Simulation summary

K2SnTa6Br18 (R-3) / r²SCAN+rVV10 / EFG Vzz (K) 0.68 ×10²¹ V/m² / asymmetry parameter of the electric field gradient at K 0.00 / magnitude of CQ(K) 0.998 MHz / frequency of the uppermost K NQR line 0.499 MHz / EFG Vzz (Sn) 0.21 ×10²¹ V/m² / asymmetry parameter of the electric field gradient at Sn 0.00
AlCoFe2 (Immm) / r²SCAN / EFG Vzz (Al) 0.92 ×10²¹ V/m² / asymmetry parameter of the electric field gradient at Al 0.62 / magnitude of CQ(Al) 3.27 MHz / frequency of the uppermost Al NQR line 0.920 MHz
HfPdAs2 (P4/nmm) / r²SCAN / EFG Vzz (Hf) -4.26 ×10²¹ V/m² / asymmetry parameter of the electric field gradient at Hf 0.00 / magnitude of CQ(Hf) 347 MHz / frequency of the uppermost Hf NQR line 74.4 MHz
C6H6FeN3O2S (P-1) / r²SCAN+rVV10 / EFG Vzz (Fe) 4.86 ×10²¹ V/m² / asymmetry parameter of the electric field gradient at Fe 0.49 / EFG Vzz (S) -12.8 ×10²¹ V/m² / asymmetry parameter of the electric field gradient at S 0.81 / magnitude of CQ(S) 21.5 MHz / frequency of the uppermost S NQR line 11.8 MHz
BaGa4Ir2Pd (R-3m) / r²SCAN / EFG Vzz (Ba) -5.37 ×10²¹ V/m² / asymmetry parameter of the electric field gradient at Ba 0.00 / magnitude of CQ(Ba) 30.6 MHz / frequency of the uppermost Ba NQR line 15.3 MHz / EFG Vzz (Pd) 0.78 ×10²¹ V/m² / asymmetry parameter of the electric field gradient at Pd 0.00
CaFe2(P2O7)2 (P-1) / r²SCAN+U / EFG Vzz (Ca) 4.21 ×10²¹ V/m² / asymmetry parameter of the electric field gradient at Ca 0.62 / magnitude of CQ(Ca) 4.15 MHz / frequency of the uppermost Ca NQR line 0.854 MHz
Ga4K2O7 (P-31m) / r²SCAN / EFG Vzz (K) -3.87 ×10²¹ V/m² / asymmetry parameter of the electric field gradient at K 0.00 / magnitude of CQ(K) 5.65 MHz / frequency of the uppermost K NQR line 2.82 MHz
C2CoTh (Amm2) / r²SCAN / EFG Vzz (Th) -20.3 ×10²¹ V/m² / asymmetry parameter of the electric field gradient at Th 0.15 / magnitude of CQ(Th) 1527 MHz / frequency of the uppermost Th NQR line 456 MHz / EFG Vzz (Co) 4.41 ×10²¹ V/m² / asymmetry parameter of the electric field gradient at Co 0.07